Simulation summary

CuAl(SO₄)₂Cl·14H₂O [P-1] | r2SCAN+U+rVV10 | field gradient Vzz (Cu) -21.5 ×10²¹ V/m² | field gradient's asymmetry (Cu) 0.03 | quadrupole coupling size (Cu) 115 MHz | highest NQR line (Cu) 57.3 MHz | field gradient Vzz (Al) -0.45 ×10²¹ V/m² | field gradient's asymmetry (Al) 0.64
ScAuGaAl₄ [P4/mmm] | r2SCAN meta-GGA | volume 17.7 Å³ per atom